Computed values

At the hybrid DFT (HSE06) level, the Y–Li complex (Y_Hf–Li_i) in monoclinic HfO2 in P21/c, No. 14 (remark: some electrons of Y_Hf–Li_i(-2) may be the host's own) shows a net spin moment at charge -2 of 0 μ_B.
At the hybrid DFT (HSE06) level, the C–O complex (C_Si–O_i) in β-Si3N4 (remark: C_Si–O_i(+2) can rearrange into a lower defect; C_Si–O_i can rearrange into a lower defect; the host may rearrange around C_Si–O_i(+2); another spin is within 0.1 eV) shows a net spin moment at charge +2 of 0 μ_B.
According to hybrid DFT (HSE06), the Al–Mg complex (AlTi–MgTi) in anatase TiO2 in I41/amd, No. 141 (remark: the host may rearrange around Al_Ti–Mg_Ti(+1); a lower state of Al_Ti–Mg_Ti(+1) may be missing) has a net spin moment at charge +1 of 2 μ_B.
According to hybrid DFT (HSE06), the La–F complex (La_Ca–F_i) in CaF2 in Fm-3m, No. 225 has a net spin moment at charge +1 of 1 μ_B and a net spin moment at charge 0 of 0 μ_B.
At the hybrid DFT (HSE06) level, the C–Ti complex (CN–TiAl) in AlN shows a net spin moment at charge +1 of 1 μ_B, a net spin moment at charge 0 of 0 μ_B and a net spin moment at charge -1 of 1 μ_B.
According to hybrid DFT (HSE06), the Mg–vacancy complex (MgZn–VZn) in InGaZnO4 in P2/m, No. 10 (ordered alloy) (remark: the host may rearrange around Mg_Zn–v_Zn(+1); a lower state of Mg_Zn–v_Zn(+1) may be missing) has a net spin moment at charge +1 of 1 μ_B.
At the hybrid DFT (HSE06) level, the vacancy–H complex (V_Zr–H_i) in monoclinic ZrO2 (remark: the host may rearrange around v_Zr–H_i(+1)) shows a net spin moment at charge +1 of 0 μ_B.
At the hybrid DFT (HSE06) level, the Cu–Zn complex (CuGa–ZnGa) in GaAs shows a net spin moment at charge 0 of 1 μ_B, a net spin moment at charge -2 of 1 μ_B and a net spin moment at charge -3 of 0 μ_B.
According to hybrid DFT (HSE06), a substitutional Si impurity (SiGe) in Ge has a net spin moment at charge 0 of 0 μ_B.
According to hybrid DFT (HSE06), the C–vacancy complex (CSi–VSi) in α-quartz SiO2 (remark: C_Si–v_Si(-3) may not be converged; C_Si–v_Si can rearrange into a lower defect) has a net spin moment at charge -3 of 1 μ_B.
At the hybrid DFT (HSE06) level, In on Ga's site next to Sc on Ga's site in wurtzite GaN in P63mc shows a net spin moment at charge 0 of 0 μ_B.
At the hybrid DFT (HSE06) level, the Ge–Ti complex (GeGa–TiGa) in beta-Ga2O3 shows a net spin moment at charge +2 of 0 μ_B and a net spin moment at charge +1 of 1 μ_B.
At the hybrid DFT (HSE06) level, Mg on B's site next to a vacancy of B in h-BN in P63/mmc (remark: Mg_B–v_B(-3) may not be converged; Mg_B–v_B can rearrange into a lower defect) shows a net spin moment at charge -3 of 1 μ_B.
At the hybrid DFT (HSE06) level, the As–Sn complex (AsC–SnC) in C in Fd-3m, No. 227 (remark: As_C–Sn_C(0) may not be converged) shows a net spin moment at charge 0 of 1 μ_B.
At the hybrid DFT (HSE06) level, the Te–C complex (Te_Si–C_i) in Si (remark: the host may rearrange around Te_Si–C_i(+1)) shows a net spin moment at charge +1 of 1 μ_B.
At the hybrid DFT (HSE06) level, Si on Sb's site next to interstitial H in zinc-blende GaSb in F-43m shows a net spin moment at charge 0 of 0 μ_B.